Computed values

## Cd2MnS3 (Imm2, no. 44), uniaxial [010] strain of +2.25%, laterally clamped
GGA-PBEsol results
largest spin moment on one atom: 4.131 μB
energy relative to the unstrained cell: 3.019 meV/atom
uniaxial stress, positive in tension: 2.021 GPa

## CdCl2-type cobaltous chloride (R-3m, no. 166), [11-20] axis strained uniaxially by -0.8%
PBE+rVV10L results
largest spin moment on one atom: 2.521 μB
experiment: unstrained CoCl2 (rhombohedral, R-3m): ordered moment 3.1 μB (for Co, neutron diffraction)

## TlAlF4 (thallium tetrafluoroaluminate) (I4/mcm, no. 140), S_F (1-fold site), substitution level 1/16
GGA-PBE results
largest spin moment on one atom: 0.370 μB

## layered perovskite dipotassium nickel tetrafluoride
revPBE results
largest spin moment on one atom: 1.554 μB
experiment: ordered moment 2 μB (K2NiF4 type, for Ni)

## FeLa2BiO6 (R-3), -1.6% uniaxial strain along [1-100]
GGA-PBEsol results
largest spin moment on one atom: 3.734 μB
energy relative to the unstrained cell: 1.656 meV/atom
uniaxial stress, positive in tension: -2.244 GPa

## Li2CoMn3O8 (R3m), +1% biaxial strain in the (0001) plane
PBEsol+U results
largest spin moment on one atom: 3.064 μB